| Formula | Symmetry | Method | Remark | Result |
|---|---|---|---|---|
| Ga5As2Sb3 | I-4m2 | PET-MAD-S 1.6 (machine-learned potential) | - | unit cell volume 527.6 Å³; number of atoms in the cell 20 |
| tetragonal La2CH2 | I-4m2 | vdW-DF-cx | - | unit cell volume (Z = 2) 252.9 Å³; volume per atom 25.29 Å³ |
| monoclinic Mg2In6Sn intermetallic | C2/m | r²SCAN+rVV10 | - | unit cell volume (Z = 2) 438.3 Å³ |
| hexagonal Sr2Ag2AsSb | P-6m2 | PBE | - | unit cell volume (6 atoms) 164.2 Å³ |
| tetragonal Hf2AgCu intermetallic | P4mm | PBEsol | - | unit cell volume (Z = 1) 70.41 Å³ |
| B2 PdCa | - | PBE | - | unit cell volume (2 atoms) 44.39 Å³ |
| monoclinic iridium palladium nickel silicide (IrPdNi2Si4) | Pm | SevenNet-0 (machine-learned potential) | doubtful: it relaxed to a cell whose proportions differ from the given one's by over 8% | unit cell volume (8 atoms) 107.5 Å³ |
| MnNi5 | Cmmm | PBEsol | - | unit cell volume 127.8 Å³; number of atoms in the cell 12 |
| Co3Ga5 | P-4n2 | r2SCAN | - | unit cell volume 425.9 Å³; number of formula units Z 4 |
| rhombohedral titanium bismuth iron oxide (TiBiFe2O6) | R3 | SevenNet-0 (machine-learned potential) | not the ground state | unit cell volume (hexagonal axes, 30 atoms) 361.6 Å³ |
| Cs2NaLaF6 | Fm-3m | PBE | - | unit cell volume 834.4 Å³; number of atoms in the cell 40 |
| orthorhombic Si2P2S | Cmc2_1 | SevenNet-0 (machine-learned potential) | - | unit cell volume 402.8 Å³; number of formula units Z 4; volume per atom 20.14 Å³ |
| Ag5TiS4 | P21/c | r²SCAN+rVV10 | - | unit cell volume 769.2 Å³; number of formula units Z 4 |
| rhombohedral BaPtZnIn intermetallic | R3m | r2SCAN | - | unit cell volume (hexagonal axes) 319.9 Å³; number of atoms in the cell 12 |
| rhombohedral silver cadmium fluoride (AgCdF3) | R3c | r2SCAN | - | unit cell volume (hexagonal axes) 450.6 Å³; number of atoms in the cell 30 |
| orthorhombic K2ZnSn intermetallic | Cmcm | r2SCAN | - | unit cell volume 567.2 Å³; number of atoms in the cell 16 |